Calculations on HfZrCo2 [Cmcm] with DFT-r2SCAN yield a states at the Fermi level per eV per atom of its element (Hf 5d) of 0.51, a states at the Fermi level per eV per atom of its element (Zr 4d) of 0.61 and a states at the Fermi level per eV per atom of its element (Co 3d) of 0.16. With DFT-r2SCAN, we obtain for SrLaIr4 [F-43m] a site moments (Ir) of 0.07 μB. With r²SCAN+rVV10, we obtain for La2Sb [I4/mmm, tetragonal] a reflectance (450 nm) of 37 %, a reflectance (550 nm) of 41 %, a reflectance (633 nm) of 44 % and a reflectance (650 nm) of 45 %. With r²SCAN+rVV10, we obtain for the rhombohedral Bi (01-12)/monoclinic TaON (11-1) interface a shortest distance across of 2.64 Å and an interface dipole of -0.724 eV. Calculations on H-type lanthanum disilicate with DFT-r2SCAN yield an electrons per atom (filled shells, O 2p) of 5.0 and a band centre from the valence band top (filled shells, O 2p) of -2.16 eV. Calculations on K2TiW3O12 [R-3m, rhombohedral] with DFT-r2SCAN yield a mean electron mass of 1.40 electron masses. With r²SCAN+U+rVV10, we obtain for CoBr2·2H2O [C2/m] a largest spin moment within a sphere of 2.56 μB. Calculations on a neutral Ta-on-Fe antisite in Ta3Fe [Pm-3n, cubic] (32-atom host supercell) with rSCAN yield a density of states within about 0.4 eV of the Fermi level of 0.744 states/eV per atom.